Calculated properties

formula & symmetry & method & superconducting critical temperature T$_{c}$ (isotropic Migdal–Eliashberg, r2SCAN) [K] \\
\hline
ErPtGa5 & P4/mmm & isotropic Eliashberg theory in r²SCAN & 1.8 \\